Formula & Space group & Case & Functional & Remark & Result \\
\hline
Fd-3m C(100) on Fd-3m La2Sn2O7(100) & - & - & r2SCAN+rVV10 & - & shortest distance across 1.24 Å \\
Tl2Hg3S4(100) & C2/c & outermost layer TlS, subsurface S & r2SCAN+rVV10 & - & surface energy 0.37 J/m² \\
Ba3Hf2O7 & I4/mmm & - & HSE06 with spin-orbit coupling where it matters, at 300 K & - & density-of-states mass of the electrons in HSE06 0.99 mₑ \\
FeSn(PO4)2 & P2_1/m & calculated at 600 K & r2SCAN+U & - & median free path (heat carriers) 22 nm; median speed (heat carriers) 2.9 km/s; median lifetime (heat carriers) 6.9 ps \\
Mg8Rh2Ir & C2/m & - & r2SCAN & - & interband ε2 (0.5 eV) 33; interband ε2 (0.75 eV) 33; interband ε2 (1 eV) 35; interband ε2 (1.25 eV) 29; interband ε2 (1.5 eV) 20; interband ε2 (2 eV) 14 \\
BaLaMnNbO6 & P1 & - & r2SCAN+U & - & mean Bader basin volume (Ba) 21.3 Å³; mean Bader basin volume (La) 18.7 Å³; mean Bader basin volume (Mn) 9.6 Å³; mean Bader basin volume (Nb) 8.8 Å³; mean Bader basin volume (O) 13.1 Å³ \\
TlPdBr3 & C2/c & - & r2SCAN+rVV10 & - & electrons per atom (filled shells, Tl 6s) 2.0; band centre from the valence band top (filled shells, Tl 6s) -3.98 eV; electrons per atom (filled shells, Tl 6p) 0.8; electrons per atom (filled shells, Pd 4d) 8.9; band centre from the valence band top (filled shells, Pd 4d) -2.01 eV; electrons per atom (filled shells, Br 4p) 5.3 \\
Hg3Zn3Se4Te2 & Cm & at 1.5 GPa & PET-OMat-S+D3(BJ) (machine-learned potential) & - & lowest optical phonon at the zone centre (negative if imaginary) 11.09 cm⁻¹ \\
Tl2BaGeBr6 & P2_1/c & - & r2SCAN+rVV10 & - & band centre from the valence band top (filled shells, Ge 4s) -5.84 eV; electrons per atom (filled shells, Ge 4p) 1.6; electrons per atom (filled shells, Br 4p) 5.5; band centre from the valence band top (filled shells, Br 4p) -1.79 eV \\
NaPH & P1 & - & r2SCAN & - & electron mass (at 19° from [01−1]) 0.39 m_e; electron mass (at 19° from [10−1]) 0.52 m_e; electron mass (at 7° from [111]) 0.56 m_e \\
TiGe3C4 & P3m1 & - & PBEsol & - & formation energy 0.29 eV per atom \\
Gd3Ni2 & C2/m & - & r2SCAN & - & permittivity at 633 nm (ε1) -2.1; permittivity at 633 nm (ε2) 18 \\
Y2NiSn & P21/m & 119Sn Mössbauer spectrum & r2SCAN & - & isomer shift against CaSnO3 or SnO2 (Sn) 1.79 mm/s; quadrupole splitting (Sn) 0.49 mm/s; field gradient Vzz (Sn) -5.83 ×10²¹ V/m²; field gradient's asymmetry (Sn) 0.29 \\
amorphous (Bi2O3)0.184(Ta2O5)0.147(Nb2O5)0.14(TeO2)0.529 & - & - & r2SCAN with HSE06's shift & a learned potential made the glass & calculated Tauc gap 3.81 eV; refractive index at 633 nm 2.211 \\
Ti4AuAl3 & P4/mmm & on the lattice of Ti4AuIn3 & SCAN+rVV10 & - & calculated band gap 0.00 eV \\
Sr4Ag3Au5 & Pm & - & r2SCAN & - & states at Fermi level with spin-orbit coupling 0.31 per eV per atom \\